- ZrPd₇Sn₂ (I4/mmm): DFT (r2SCAN) interband ε_2 at 3 eV 13, interband ε_2 at 5 eV 7.1
- Hf₂PdSi₂ (Immm), at 4.5 GPa: PET-OMat-S (machine-learned potential) lowest ω_opt(Γ) (< 0 if imaginary) 96.44 1/cm
- SrTiSi₄N₇ (P6₃mc), double counting: following, bands: pbesol, kelvin: 600: PBEsol+DMFT at 600 K, paramagnetic E_g (DMFT, paramagnetic) 0.9 eV, largest screened local moment along one axis from paramagnetic DMFT 1.00 μ_B, largest unscreened (instantaneous) local moment along one axis within DMFT 1.38 μ_B
- Fd-3m Si(100) on P42/nmc HfO2(100), fit 2: r2SCAN+rVV10 interface separation energy 1.57 J m-2, shortest film–substrate distance 1.66 Å, interface dipole 1.91 eV
- K₂NaScI₆ (R3): r2SCAN+rVV10 convex hull distance ΔE_hull 28 meV/atom, atomisation energy per atom 3.11 eV/atom, density ρ 3.79 g/cc, formation energy per atom including spin-orbit coupling -1.503 eV/atom
- Sn₂MnSe₃S₃ (Cm), +1.5% biaxial strain in the (001) plane, other dimensions held: r2SCAN+rVV10 average nearest-neighbor distance ⟨d_NN⟩ 2.530 Å, shortest Se–X distance (X in the first shell) 2.524 Å, longest Se–neighbour distance in the first coordination sphere 2.682 Å
- CsSb (P2₁2₁2₁): r2SCAN + spin-orbit coupling VB spin splitting 15 meV, k-linear spin-splitting coefficient of the valence band 0.19 eV Å, magnitude of the conduction-band spin splitting 13 meV, linear spin-splitting coefficient of the conduction band 0.19 eV Å
- BiHfS₃ (Pnma): r2SCAN+rVV10 atomic volume 28 Å³ per atom
- Ca5ZnO6 (C2/m), holes: HSE06 + spin-orbit coupling Seebeck coefficient (1e+18 cm⁻³ doping, 600 K) 862 uV/K, Seebeck coefficient (1e+19 cm⁻³ doping, 600 K) 663 uV/K, Seebeck coefficient (1e+20 cm⁻³ doping, 600 K) 465 uV/K, Seebeck coefficient (1e+21 cm⁻³ doping, 600 K) 269 uV/K
- Li₄I₂BrCl (Pmn2₁): r2SCAN+rVV10 enthalpy of formation -1.6 eV/atom
- Ca2Rh3Au (R-3m): DFT (r2SCAN) atomic volume 18 Å³ per atom
- BaMnOsO₆ (P312), spins parallel: TM atomic volume 14 Å³ per atom
- KTlGeSeS₂ (P-1): r2SCAN+rVV10 conduction-band effective mass 1.10 mₑ
- Sr₃Ga₂Sn₄ (C2/m): DFT (r2SCAN) N_4d(E_F) of Sr in states/(eV·Sr atom) 0.085, N_4s(E_F) of Ga in states/(eV·Ga atom) 0.040, N_4p(E_F) of Ga in states/(eV·Ga atom) 0.069, N_5s(E_F) of Sn in states/(eV·Sn atom) 0.014, N_5p(E_F) of Sn in states/(eV·Sn atom) 0.11
- Cs₃Au₂Br (P4/mmm): HSE12 calculated smallest direct gap 2.679 eV
- Cu3In (Pm-3m): r2SCAN+rVV10 K_0 135 GPa